Simulation summary

According to B1WC, magnesium carbodiimide (MgCN<sub>2</sub>) (P6<sub>3</sub>/mmc) (applied [1-100]–[11-20] shear of +1.5%) has a calculated band gap E<sub>g</sub> of 4.9 eV.
At the r2SCAN meta-GGA level, BiClMgS<sub>2</sub> (C2/m) shows a calculated band gap E<sub>g</sub> of 2.7 eV.
At the HSE06+D3 level, HfPtSSe<sub>3</sub> (P3m1) shows a calculated band gap E<sub>g</sub> of 0.9 eV.
At the GGA-PBEsol level, AlCu<sub>5</sub> (P2/m) (lattice parameters set to NiCu<sub>5</sub> values) shows a calculated band gap E<sub>g</sub> of 0.0 eV.
According to r2SCAN meta-GGA, CaMgAu2Ga (I-4m2) has a calculated band gap E<sub>g</sub> of 0.0 eV.
According to HSEsol, PbSn<sub>3</sub>Te<sub>4</sub> (R3m) (nonmagnetic calculation) has a calculated band gap E<sub>g</sub> of 0.3 eV.
According to HSE06 hybrid DFT, KPu2S3 (P63/mmc) has a calculated band gap E<sub>g</sub> of 0.0 eV.
At the HSE06 hybrid DFT level, niobium oxydibromide (NbOBr<sub>2</sub>) (C2) shows a calculated band gap E<sub>g</sub> of 1.8 eV.